Simulation summary

Calculations on Heusler InAu2Zr with PET-OMAD-S (machine-learned potential) yield a unit-cell volume (16 atoms) of 302.7 Å³.

With SevenNet-0 (machine-learned potential), we obtain for intermetallic NiIn3 (P6_3/mmc, No. 194) (remark: doubtful: it relaxed to a cell whose proportions differ from the given one's by over 8%) a unit-cell volume of 191.3 Å³ and a number of atoms in the cell of 8.

Calculations on titanium chromium oxide (TiCrO4) (Cmmm, No. 65) with DFT-PBE yield a unit-cell volume (Z = 2) of 122.7 Å³.

Calculations on copper aluminum gallium sulfide (Cu2AlGaS4) (I-4, No. 82) with PET-OMat-S (machine-learned potential) yield a unit-cell volume of 302.5 Å³ and a number of atoms in the cell of 16.

Calculations on TiTeHI (R3m, No. 160) with rVV10 yield a unit-cell volume (hexagonal axes) of 257.6 Å³ and a number of atoms in the cell of 12.

With r²SCAN+D4, we obtain for rutile FeF2 a unit-cell volume of 71.52 Å³ and a number of formula units Z of 2.

With DFT-r2SCAN, we obtain for indium gallium aluminum antimonide (InGa2AlSb4) (R3m, No. 160) a unit-cell volume (hexagonal axes) of 733.9 Å³ and a number of formula units Z of 3.

Calculations on intermetallic Ta2Ni3 (P4/nmm, No. 129) with DFT-r2SCAN yield a unit-cell volume (10 atoms) of 134.5 Å³ and a volume per atom of 13.45 Å³.

With r²SCAN+D3(BJ), we obtain for InB3N2As2 (Pmm2, No. 25) a unit-cell volume of 120.8 Å³ and a number of formula units Z of 1.

With PET-OMat-S (machine-learned potential), we obtain for L21 Ni2MgSb a unit-cell volume of 235.1 Å³ and a number of formula units Z of 4.

With DFT-r2SCAN, we obtain for intermetallic Rh2CoGa (P4/mmm, No. 123) a unit-cell volume of 52.64 Å³ and a number of formula units Z of 1.

Calculations on titanium cobalt silicide (TiCoSi4) (Amm2, No. 38) with SevenNet-l3i5 (machine-learned potential) yield a unit-cell volume (Z = 2) of 159.9 Å³.

Calculations on intermetallic Li2ZrTl (Fm-3m, No. 225) with DFT-r2SCAN yield a unit-cell volume of 282.4 Å³, a number of formula units Z of 4 and a volume per atom of 17.65 Å³.

Calculations on Li3Pd4Al (Im-3m) with DFT-PBEsol yield a unit-cell volume (16 atoms) of 206.6 Å³.

Calculations on lutetium bismuth oxide (LuBiO4) (I4_1/a, No. 88) with MACE-MPA-0 (machine-learned potential) yield a unit-cell volume (24 atoms) of 311.4 Å³.

Calculations on intermetallic LaYZnAl (Imm2, No. 44) with DFT-r2SCAN yield a unit-cell volume (Z = 2) of 202.7 Å³.

With HSEsol, we obtain for elpasolite BiNaCs2Cl6 a unit-cell volume of 1264 Å³ and a number of formula units Z of 4.

With MACE-MPA-0 (machine-learned potential), we obtain for Re3FeCo4 (I4/mmm) a unit-cell volume of 193.5 Å³ and a number of atoms in the cell of 16.

Calculations on intermetallic Y2PtAg (Amm2, No. 38) with PET-OMat-S (machine-learned potential) yield a unit-cell volume (Z = 2) of 188.0 Å³.

Calculations on ZnMgGeSe4 (I-4, No. 82) with DFT-r2SCAN yield a unit-cell volume (Z = 2) of 351.6 Å³.

With DFT-PBEsol, we obtain for intermetallic VRe (P2_1/m, No. 11) a unit-cell volume of 54.76 Å³ and a number of formula units Z of 2.

Calculations on YOI (R-3m, No. 166) with PBEsol+D3(BJ) yield a unit-cell volume (hexagonal axes) of 392.9 Å³ and a number of formula units Z of 6.

Calculations on SrPtO3 (Cmcm) with GAM yield a unit-cell volume (Z = 4) of 262.4 Å³.

Calculations on Mg2Hg4Se5S (P1) with DFT-PBEsol yield a unit-cell volume of 327.4 Å³ and a number of atoms in the cell of 12.